Crystal, Symmetry, System, Method, Result
monoclinic MgFeCr₄O₈, No. 8, -, r2SCAN+U, dE_g/dP -1.3 meV/GPa; calculated band gap volume deformation potential 0.24 eV; calculated hydrostatic deformation potential of the lowest direct gap (dE/d ln V) 0.22 eV; volume scaling exponent of the magnetic moment 0.20; K 190 GPa
tetragonal Co₁₁Pb₃Si₂, No. 123, -, DFT-PBEsol, GH 41.17 GPa; E_VRH 114.6 GPa; largest normal-mode wavenumber at the simulation cell's Brillouin-zone center 409.7 1/cm; Poisson's ratio (Hill) 0.392
layered LiCrO2, R-3m, spins alternating (11-20) planes, DFT-r2SCAN, calculated band gap Eg 2.59 eV
Sc4AuC2As, P-6m2, -, DFT-HSE06, calculated band gap Eg 0.00 eV